First-principles data

compound; space group; case; theory; remark; result
FrRb2VTe4; I-42m; in the FrRb2TaTe4 lattice; hybrid DFT (HSE06); -; "average nearest-neighbor distance 2.952 Å; mean distance d_avg of the 4 nearest atoms from the V site 2.494 Å"
Pd5PbAs; P4/mmm; in the Pd5PbP lattice; DFT (r2SCAN); -; "average nearest-neighbor distance 2.571 Å; mean distance d_avg of the 8 nearest atoms from the As site 2.475 Å"
K2FeO2F4; C2/m; -; hybrid DFT (HSE06); doubtful: two programs disagree under PBEsol; "average nearest-neighbor distance 1.982 Å; unit-cell parameter a 9.559 Å; b lattice parameter 5.868 Å; c 4.653 Å; mean distance d_avg of the 2 nearest atoms from the Fe site 1.592 Å"
CoAg2Al2 (110); I4mm; thickness t = 14.6 Å; DFT (r2SCAN); -; "average nearest-neighbor distance 2.596 Å; vertical distance between the film's topmost and bottommost nuclei 12.91 Å; minimum interatomic distance 2.401 Å"
PdCu2Al (110); F-43m; thickness t = 6.3 Å; DFT (r2SCAN); -; "average nearest-neighbor distance 2.524 Å; vertical distance between the film's topmost and bottommost nuclei 4.188 Å; minimum interatomic distance 2.490 Å"
Sn8Ge7Si; P3m1; +1.5% biaxial strain in the (11-20) plane, other dimensions held; DFT (r2SCAN); -; "average nearest-neighbor distance 2.628 Å; min. Si–1NN distance 2.629 Å; maximum first-shell bond length around silicon 2.661 Å"
CrTi2Te4; -; thin film exposing the (110) face, ≈7-Å-thick layer with the outermost Te substituted by Se, indices in the ordered crystal's lattice basis; DFT-PBEsol; -; "average nearest-neighbor distance 2.554 Å; thickness t measured between outermost atomic centres 6.070 Å; distance from a substituted site to the nearest host atom in the film 2.478 Å"
PdPtBr6; R-3; -; DFT (r2SCAN); -; "average nearest-neighbor distance 2.535 Å; unit-cell parameter a 6.341 Å; c 17.68 Å; mean distance d_avg of the 2 nearest atoms from the Br site 2.563 Å"
V7Cr (100); I4/mmm; thickness t = 4.2 Å; DFT (r2SCAN); -; "average nearest-neighbor distance 2.362 Å; vertical distance between the film's topmost and bottommost nuclei 2.208 Å; minimum interatomic distance 2.262 Å"
ZnGa2SnAs4; I-42m; in the CdGa2SnAs4 lattice; DFT (r2SCAN); -; "average nearest-neighbor distance 2.525 Å; mean distance d_avg of the 4 nearest atoms from the Zn site 2.502 Å"
Ti2GaN; R3m; (11-20) surface, 8.9 Å film; DFT (r2SCAN); -; "average nearest-neighbor distance 2.177 Å; vertical distance between the film's topmost and bottommost nuclei 7.370 Å; minimum interatomic distance 1.924 Å"
LaTi2In3; P4/mmm; in the LaSc2In3 lattice; DFT (r2SCAN); -; "average nearest-neighbor distance 3.094 Å; mean distance d_avg of the 14 nearest atoms from the Ti site 3.289 Å"
CaV2O6; C2/m; -1.5% axial strain along [010] at fixed cross-section; DFT (r2SCAN); -; "average nearest-neighbor distance 1.777 Å; min. Ca–1NN distance 2.331 Å; maximum first-shell bond length around calcium 2.346 Å"
Mn2B; I4/mcm; biaxially strained by +2% in the (100) plane, cell otherwise fixed; DFT (r2SCAN); -; "average nearest-neighbor distance 2.135 Å; min. B–1NN distance 2.076 Å; maximum first-shell bond length around boron 2.179 Å"
Ba3Sc2Bi4 (010); C2/m; thickness t = 9.9 Å; hybrid DFT (HSE06); -; "average nearest-neighbor distance 3.032 Å; vertical distance between the film's topmost and bottommost nuclei 8.085 Å; minimum interatomic distance 2.741 Å"
Ti4FeNi (110); P4/mmm; thickness t = 8.4 Å; DFT (r2SCAN); -; "average nearest-neighbor distance 2.442 Å; vertical distance between the film's topmost and bottommost nuclei 6.241 Å; minimum interatomic distance 2.409 Å"
ScZnPO; P4/nmm; on the lattice of YZnPO; DFT (r2SCAN); -; "average nearest-neighbor distance 2.314 Å; mean distance d_avg of the 4 nearest atoms from the Sc site 2.148 Å"
CaMg5Ag2 (010); Immm; thickness t = 4.3 Å; DFT (r2SCAN); -; "average nearest-neighbor distance 2.808 Å; vertical distance between the film's topmost and bottommost nuclei 3.182 Å; minimum interatomic distance 2.720 Å"
TiSiO4; I4_1/a; in the ZrSiO4 lattice; DFT (r2SCAN); -; "average nearest-neighbor distance 1.746 Å; mean distance d_avg of the 8 nearest atoms from the Ti site 2.189 Å"
Cd5Al2; C2/c; in the Ag5Al2 lattice; DFT (r2SCAN); -; "average nearest-neighbor distance 2.779 Å; mean distance d_avg of the 12 nearest atoms from the Cd site 2.871 Å"
Sc2Sn; P6_3/mmc; in the Ti2Sn lattice; DFT (r2SCAN); -; "average nearest-neighbor distance 2.757 Å; avg. 1NN shell distance (Sc site) 2.988 Å"
ZrCo2Ge3; I4/mmm; biaxially strained by -3% in the (001) plane, cell otherwise fixed; DFT (r2SCAN); -; "average nearest-neighbor distance 2.345 Å; min. Co–1NN distance 2.217 Å; maximum first-shell bond length around cobalt 2.305 Å"
LaPd4Ge2 (001); P4_2/mnm; thickness t = 9.8 Å; DFT (r2SCAN); -; "average nearest-neighbor distance 2.585 Å; vertical distance between the film's topmost and bottommost nuclei 8.140 Å; minimum interatomic distance 2.465 Å"
BaZn2 (110); Imma; thickness t = 10.5 Å; DFT-PBEsol; -; "average nearest-neighbor distance 2.797 Å; vertical distance between the film's topmost and bottommost nuclei 9.112 Å; minimum interatomic distance 2.548 Å"